Simulation summary

At the r²SCAN+U+rVV10 level, NiRh2F11 (Iba2) shows a formation energy per atom of -1.68 eV/atom.
At the r2SCAN level, Mg2Pd2Ga (C2/c) shows an Im ε_inter at ħω = 0.5 eV of 80, an Im ε_inter at ħω = 0.75 eV of 61, an Im ε_inter at ħω = 1 eV of 47, an Im ε_inter at ħω = 1.25 eV of 29, an Im ε_inter at ħω = 1.5 eV of 20 and an Im ε_inter at ħω = 2 eV of 16.
According to r²SCAN+rVV10, Mn2PdTe6 (P-31m) has a magnitude of the Pd quadrupole coupling constant of 12.6 MHz, a highest Pd NQR frequency of 3.78 MHz, an electric field gradient Vzz at Te of 16.8 ×10²¹ V/m² and an electric field gradient asymmetry η at the tellurium nucleus of 0.32.
According to HSE06, a lithium substitutional on mercury (site 2 of 2) in ordered Cd0.5Hg0.5Te (P3m1) (1 of 8 replaced) (remark: doubtful: it includes the strain energy of another functional's geometry) has a substitution energy of -0.48 eV.
At the r2SCAN level, Y4Ni3Al (Pmm2) (remark: metallic, and in good metals electrons carry most of the heat) shows a B/G of 3.09, a longitudinal acoustic velocity of 4.38 km s⁻¹, a transverse sound velocity of 2.08 km s⁻¹, an average sound velocity of 2.35 km s⁻¹, a Debye characteristic temperature of 252 K and a κL,min of 0.62 W/mK.
At the r2SCAN level, W2Ir9Pd (P4/mmm) shows a resistivity–mean free path product along the worst axis of 21.1 ×10⁻¹⁶ Ω m².
At the r2SCAN level, ScMg2Pd2 (C2/m) shows a bulk modulus B0 of 89 GPa.
At the r²SCAN+SOC level, K2Cu2ThS4 (C2/m) (remark: The undoped crystal's own electrons and holes change the coefficient by 10 μV/K or more up to 10¹⁸ per cm³ at 900 K, and the second set's often at heavier doping and lower temperature too. Those values hang on the gap, and on giving electrons and holes the same relaxation time. r2SCAN usually makes a gap too narrow. HSE06 gives these bands a gap of 1.95 eV) shows a ni at 600 K of 9.5e+14 cm^-3 and a ni at 900 K of 1e+17 cm^-3.
At the PBEsol level, ZnGa2Se2S2 (C2) shows a calculated energy band gap of 1.42 eV.
At the r²SCAN+rVV10 level, FrBS2 (R-3c) shows an electric field gradient Vzz at Fr of 4.61 ×10²¹ V/m², an electric field gradient asymmetry η at the francium nucleus of 0.97, an electric field gradient Vzz at B of 2.35 ×10²¹ V/m², an electric field gradient asymmetry η at the boron nucleus of 0.39, a magnitude of the B quadrupole coupling constant of 2.31 MHz and a highest B NQR frequency of 1.18 MHz.
At the r²SCAN+rVV10+SOC level, Rh3AsP (I212121) ((100)-plane biaxial strain: +0.8%) shows a V/N of 14.6 Å³/atom.
According to r2SCAN, Rb3Lu(AsO4)2 (P-3m1) has a formation energy per atom of -2.20 eV/atom.
At the r2SCAN level, Y3Rh2Si2 (Pbcm) shows an elastic stiffness C44 of 56.1 GPa, an elastic stiffness C55 of 55.9 GPa and an elastic stiffness C66 of 44.5 GPa.
According to r2SCAN, SrYNi2Si4 (Amm2) has a CIELAB lightness L* of 71, a CIELAB a* of 1, a b* (CIELAB color) of 2 and a CIE 1976 a,b chroma of 2.
According to r²SCAN+U, MnCr2MoO8 (Cmmm) has an electric field gradient Vzz at Mn of -2.81 ×10²¹ V/m², an electric field gradient asymmetry η at the manganese nucleus of 0.67, a magnitude of the Mn quadrupole coupling constant of 22.4 MHz, a highest Mn NQR frequency of 6.27 MHz, an electric field gradient Vzz at Cr of -3.06 ×10²¹ V/m² and an electric field gradient asymmetry η at the chromium nucleus of 0.52.
At the HISS level, Ba4As (Pm-3m) shows a Poisson's ratio (Voigt–Reuss–Hill average) of 0.245.
According to r2SCAN, Pb4Ti3TeO13 (R3m) has a mean Bader atomic volume of lead of 20.5 Å³, a mean Bader atomic volume of titanium of 7.0 Å³, a mean Bader atomic volume of tellurium of 8.3 Å³ and a mean Bader atomic volume of oxygen of 12.8 Å³.
According to r²SCAN+rVV10, Tl3LaNp2S6 (C2/m) has a splitting between the top valence band and the next same-spin band of 0.01 eV.
At the r²SCAN+rVV10 with HSE06 band edges level, the CaH2(011) (Pnma)/Si(100) (Fd-3m) interface shows a valence band offset of CaH2 with respect to Si of -1.69 eV and a conduction band offset of CaH2 with respect to Si of 1.32 eV.
At the Boltzmann equation in r²SCAN+rVV10, with S's mass set to 86.3 level, 1T-PtS2 (temperature: 300, mass of: S, mass: 86.3) shows a share of κ_lat due to interband phonon tunnelling at 300 K (r2SCAN, Boltzmann equation, mass substitution on one element) of 0.14 %, a Γ_4ph/Γ_total of heat-carrying phonons at 300 K (r2SCAN, BTE, mass of one element changed) of 3.9 %, a mean free path above which phonons carry half of the heat at 300 K (Boltzmann transport equation, r²SCAN, altered mass for one element) of 116.5 nm, an a-axis lattice thermal conductivity κ_lat at 300 K with mass substitution on one element (r2SCAN, phonon BTE) of 87.77 W/mK, a κl,b (300 K, BTE, r2SCAN, mass substitution on one element) of 87.77 W/mK and a κL along c at 300 K (r2SCAN BTE, mass of one atomic species changed) of 3.55 W/mK.
At the PBEsol level, MgZn2SeTe2 (Imm2) (sheared by +6.75% between the [100] and [010] axes) shows a total (electronic + ionic) dielectric constant of 10.0.
According to PBEsol, TaPd2Cu (I4/mmm) (remark: doubtful) has an intraband plasma frequency ωp (E ∥ c) of 2.590 eV.
At the r2SCAN level, RbH2PO2 (Pnma) shows a F_vib(50 K) of 126 meV atom⁻¹, a F_vib(100 K) of 122 meV atom⁻¹, a F_vib(200 K) of 106 meV atom⁻¹, a F_vib(298 K) of 84 meV atom⁻¹, a F_vib(600 K) of -11 meV atom⁻¹ and a F_vib(1000 K) of -182 meV atom⁻¹.
According to r²SCAN+rVV10, Rb3K2TlBr6 (C2/m) has a density of states effective mass for electrons of 1.4 m_e, a 300 K effective density of conduction-band states NC of 4.3e+19 cm^-3, an energy separation between the two lowest conduction bands of 0.42 eV, a hole effective mass mp* of 5.5 m_e, a valence-band density-of-states effective mass of 9.1 m_e and an effective density of states for holes at T = 300 K of 6.9e+20 cm^-3.
At the r2SCAN level, Li6Rh2O7 (P-1) shows a Rh 4d orbital occupancy per atom of 7.0, a normalized first moment of the occupied Rh 4d projected density of states about the VBM of -3.56 eV, an O 2p orbital occupancy per atom of 5.1 and a normalized first moment of the occupied O 2p projected density of states about the VBM of -3.58 eV.
According to r2SCAN, the (211) face of Hf3TaRu4 (Im-3m) has a surface formation energy of 2.56 J/m2.
According to PET-MAD-S 1.6 (machine-learned potential), ordered Cs2Se0.5Te0.5 (P4/mmm) has a lowest zone-center optical phonon frequency (negative if imaginary) of 30.85 cm⁻¹.
At the r²SCAN, at 300 K with vibrations level, Li4RuGa2 (R-3m) shows a r2SCAN volume at 300 K including vibrational effects of 15.04 Å³/atom.
At the r2SCAN level, ordered Ba0.5Ca0.5F2 (I41/amd) shows an electron effective mass of 0.55 m_e.
According to r²SCAN+U, MgMnFeO4 (P4122) has an E above hull of 6 meV atom⁻¹ and a calculated density of 4.49 g/cc.
At the r2SCAN level, a neutral Au vacancy in PtAu4 (I4/m) (30-atom cell) shows a mean outward displacement of first-shell atoms from the defect site of -0.054 Å and a maximum host-atom displacement of 0.124 Å.
At the r²SCAN+rVV10 level, Fm-3m LiCl(100) on I-42m Ag2ZnSnS4(001) shows a work of separation per unit area of 0.288 J/m2, a shortest nearest-neighbor distance across the interface of 2.91 Å and an interfacial dipole energy of -0.463 eV.